TaNiP [Pnma, orthorhombic] by DFT (r2SCAN) => ħω_p 2.25 eV, RMS Fermi velocity 4.43 ×10⁵ m/s, ρλ 44.6 ×10⁻¹⁶ Ω m², ħω_p,min 2.16 eV, maximum plasma frequency 2.32 eV, ρ × λ (best axis) 43.2 ×10⁻¹⁶ Ω m²